Computed values

[r2SCAN] Ti2InC MAX phase: E_above_hull = 0.0 meV per atom, energy of cohesion = 5.64 eV atom⁻¹, DOS at EF = 0.28 per eV per atom, Sommerfeld constant without mass enhancement = 2.64 mJ/(mol K²), volumetric mass density = 6.16 g/cc [observed: density = 6.19 g/cm³ (X-ray diffraction)]
[r2SCAN] Zr2Fe3Ga [P63/mmc]: E_above_hull = 17 meV per atom, energy of cohesion = 5.03 eV atom⁻¹, DOS at EF = 0.80 per eV per atom, Sommerfeld constant without mass enhancement = 11.34 mJ/(mol K²), volumetric mass density = 7.65 g/cc
[r2SCAN] SrCa2RhIn [#123]: E_above_hull = 91 meV per atom, energy of cohesion = 3.12 eV atom⁻¹, DOS at EF = 0.50 per eV per atom, Sommerfeld constant without mass enhancement = 5.90 mJ/(mol K²), volumetric mass density = 4.08 g/cc
[PBEsol+DMFT] NiZnGa [Amm2]: γ = 2.862 mJ/(mol K²)
[r2SCAN+rVV10] Sr2IrGe [#160]: E_above_hull = 67 meV per atom, energy of cohesion = 4.40 eV atom⁻¹, DOS at EF = 0.76 per eV per atom, Sommerfeld constant without mass enhancement = 7.16 mJ/(mol K²), volumetric mass density = 5.62 g/cc, spin-orbit-corrected formation energy per atom = -0.511 eV atom⁻¹
[PBEsol+DMFT] ordered V3Mo0.5W1.5 [#38]: γ = 14.000 mJ/(mol K²)
[r2SCAN] Y6Ru5Cu [#71]: E_above_hull = 14 meV per atom, energy of cohesion = 5.32 eV atom⁻¹, DOS at EF = 0.53 per eV per atom, Sommerfeld constant without mass enhancement = 15.0 mJ/(mol K²), volumetric mass density = 7.74 g/cc
[r2SCAN] ScPdGa [#194]: E_above_hull = 7 meV per atom, energy of cohesion = 4.54 eV atom⁻¹, DOS at EF = 0.40 per eV per atom, Sommerfeld constant without mass enhancement = 2.82 mJ/(mol K²), volumetric mass density = 7.16 g/cc
[r2SCAN] Mg6RhIr [#25]: E_above_hull = 39 meV per atom, energy of cohesion = 3.16 eV atom⁻¹, DOS at EF = 0.39 per eV per atom, Sommerfeld constant without mass enhancement = 7.36 mJ/(mol K²), volumetric mass density = 5.33 g/cc, spin-orbit-corrected formation energy per atom = -0.300 eV atom⁻¹
[r2SCAN+rVV10] amorphous Sc36Al35Hf29 oxide (remark: a learned potential made the glass): vibrational entropy at 300 K = 2.04 k_B per atom, E_ZPE = 75.9 meV per atom
[r2SCAN] Ba3YRu2O9 [#194]: Cv(50 K) = 74 J/(mol K), Cv(100 K) = 158 J/(mol K), Cv(200 K) = 258 J/(mol K), Cv(298 K) = 306 J/(mol K), Cv(600 K) = 354 J/(mol K), Cv(1000 K) = 366 J/(mol K)
[r2SCAN] Y2NS [#194]: E_above_hull = 28 meV per atom, energy of cohesion = 6.08 eV atom⁻¹, DOS at EF = 0.37 per eV per atom, Sommerfeld constant without mass enhancement = 3.44 mJ/(mol K²), volumetric mass density = 5.20 g/cc
[r2SCAN] ScTa2Ru2 [#63]: E_above_hull = 66 meV per atom, energy of cohesion = 6.99 eV atom⁻¹, DOS at EF = 0.35 per eV per atom, Sommerfeld constant without mass enhancement = 4.15 mJ/(mol K²), volumetric mass density = 12.31 g/cc, spin-orbit-corrected formation energy per atom = -0.486 eV atom⁻¹
[r2SCAN] TiNbPdCu [#99]: E_above_hull = 87 meV per atom, energy of cohesion = 5.03 eV atom⁻¹, DOS at EF = 0.63 per eV per atom, Sommerfeld constant without mass enhancement = 5.92 mJ/(mol K²), volumetric mass density = 8.44 g/cc
[r2SCAN] Dy3Ni7B2 [P63/mmc]: E_above_hull = 0.0 meV per atom, DOS at EF = 0.47 per eV per atom, Sommerfeld constant without mass enhancement = 13.2 mJ/(mol K²), volumetric mass density = 9.83 g/cc
[r2SCAN+rVV10] SrNiBi2 [#129]: E_above_hull = 84 meV per atom, energy of cohesion = 3.45 eV atom⁻¹, DOS at EF = 0.63 per eV per atom, Sommerfeld constant without mass enhancement = 5.92 mJ/(mol K²), volumetric mass density = 8.63 g/cc, spin-orbit-corrected formation energy per atom = -0.447 eV atom⁻¹
[PBEsol+DMFT] Hf2TaFe [#69]: γ = 18.196 mJ/(mol K²)
[PET-OMAD-S (machine-learned potential)] TaNbWMo [#216]: lowest optical-branch frequency at the BZ center (negative for an imaginary mode) = 156.1 1/cm, average linear thermal expansion coefficient at 300 K = 6.481 ppm/K, overall Grueneisen parameter (T = 300 K) = 1.760, CP(T = 300 K) = 95.72 J/(mol K), third-law entropy at 298.15 K = 134.56 J/(mol K)
[r2SCAN] Tb3Co3Ga [#63]: E_above_hull = 54 meV per atom, DOS at EF = 0.55 per eV per atom, Sommerfeld constant without mass enhancement = 9.10 mJ/(mol K²), volumetric mass density = 8.94 g/cc, total magnetic moment without the 4f contribution = 2.95 μB per formula unit
[r2SCAN, harmonic] Al2Si2O7 [#15]: upper bound over lower bound of the lowest forbidden phonon frequency range (DFT-r2SCAN, 1 if there is none) = 1.06, zero-point energy (r2SCAN) = 100.2 meV per atom, lattice vibrational entropy (r2SCAN, T = 298 K) = 132 J/(mol K) [observed: Al2Si2O7 (metakaolinite): standard entropy = 32.8 cal/(mol K) (298 K)]
[PBEsol+DMFT] Ti5MoMn6 [#71]: γ = 28.94 mJ/(mol K²)
[r2SCAN] LaAg5 [#191]: E_above_hull = 83 meV per atom, energy of cohesion = 3.16 eV atom⁻¹, DOS at EF = 0.45 per eV per atom, Sommerfeld constant without mass enhancement = 6.30 mJ/(mol K²), volumetric mass density = 8.70 g/cc
[r2SCAN+rVV10] HfNbSe4 [#10]: E_above_hull = 72 meV per atom, energy of cohesion = 5.25 eV atom⁻¹, DOS at EF = 0.39 per eV per atom, Sommerfeld constant without mass enhancement = 5.52 mJ/(mol K²), volumetric mass density = 6.74 g/cc, spin-orbit-corrected formation energy per atom = -1.204 eV atom⁻¹
[r2SCAN] NiCu3 [P-6m2]: E_above_hull = 29 meV per atom, energy of cohesion = 4.05 eV atom⁻¹, DOS at EF = 0.45 per eV per atom, Sommerfeld constant without mass enhancement = 4.28 mJ/(mol K²), volumetric mass density = 9.28 g/cc